First-principles data

## Ba5ClO12V3 apatite
r2SCAN meta-GGA results
centroid of the Ba-projected phonon DOS: 98 cm-1
centroid of the V-projected phonon DOS: 423 cm-1
centroid of the O-projected phonon DOS: 401 cm-1
centroid of the Cl-projected phonon DOS: 141 cm-1

## S4Sc3 (C2/m, monoclinic)
r2SCAN meta-GGA results
centroid of the Sc-projected phonon DOS: 204 cm-1
centroid of the S-projected phonon DOS: 252 cm-1

## Ba3F10Nb (Cmcm, orthorhombic)
r2SCAN meta-GGA results
centroid of the Ba-projected phonon DOS: 104 cm-1
centroid of the Nb-projected phonon DOS: 261 cm-1
centroid of the F-projected phonon DOS: 274 cm-1

## FePV (Pnma, orthorhombic)
r2SCAN meta-GGA results
centroid of the V-projected phonon DOS: 227 cm-1
centroid of the Fe-projected phonon DOS: 280 cm-1
centroid of the P-projected phonon DOS: 380 cm-1

## P4Th3 (I-43d, cubic)
r2SCAN meta-GGA results
centroid of the Th-projected phonon DOS: 98 cm-1
centroid of the P-projected phonon DOS: 243 cm-1

## CF2Sc2 (R-3m, rhombohedral)
r2SCAN+rVV10 results
centroid of the Sc-projected phonon DOS: 272 cm-1
centroid of the C-projected phonon DOS: 554 cm-1
centroid of the F-projected phonon DOS: 278 cm-1

## ordered Ge0.75Si0.25 (P-4m2, tetragonal)
r2SCAN meta-GGA results
centroid of the Ge-projected phonon DOS: 192 cm-1
centroid of the Si-projected phonon DOS: 332 cm-1

## BiO6TaZr (P-31c, trigonal)
r2SCAN meta-GGA results
centroid of the Bi-projected phonon DOS: 79 cm-1
centroid of the Zr-projected phonon DOS: 219 cm-1
centroid of the Ta-projected phonon DOS: 167 cm-1
centroid of the O-projected phonon DOS: 415 cm-1